HSE06+D3(BJ) predicts that monoclinic C₂₈H₃₂CdO₉ (C2) has a theoretical E_gap of 3.8 eV. r2SCAN gives tetragonal TiAg₃ (I4/mmm) (NM calculation) a theoretical E_gap of 0.0 eV. optB88-vdW gives phenacite-type Ge₃N₄ (at 10 GPa) a theoretical E_gap of 2.4 eV. HSE06 gives monoclinic PbHgBr₄ (C2/m) a theoretical E_gap of 2.5 eV. rev-vdW-DF2 predicts that trigonal HfSn₃S₆Se₂ (P3m1) has a theoretical E_gap of 0.3 eV. LDA gives ZrMn2O6 (P-31m) (at 5 GPa) (remark: not the ground state) a theoretical E_gap of 0.8 eV. LDA gives tetragonal BeO (I4/m) a theoretical E_gap of 6.5 eV. In experiments on BeO (P63mc), the band gap is 10.6 eV. PBEsol predicts that hexagonal CrC₂ (P6/mmm) (remark: not the ground state) has a theoretical E_gap of 0.0 eV. HSE06 gives cubic Rb₂NaTlF₆ (Fm-3m) a theoretical E_gap of 5.7 eV. r2SCAN gives hexagonal Mo₃Ru₂Ni (P-6m2) a theoretical E_gap of 0.0 eV. HSE06 predicts that rhombohedral Ca₂GaSbO₆ (R-3) has a theoretical E_gap of 4.2 eV. HSE06 gives orthorhombic TlNiTcF₆ (Imma) a theoretical E_gap of 2.6 eV. HSE06 predicts that monoclinic Mg₃ZnSeTe₃ (Cm) ((100) biaxial strain, ε = +1.5%) has a theoretical E_gap of 2.5 eV. HSE06 predicts that tetragonal B₂Sb₃N₄P (I-4m2) has a theoretical E_gap of 0.0 eV. HSE06 gives rhombohedral ScIn₃GaN₅ (R3m) a theoretical E_gap of 1.4 eV. HSE06 gives a (010)-oriented surface of monoclinic LaPd₂Sn₂ (C2/m) (3.4-Å-thick slab) a theoretical E_gap of 0.0 eV.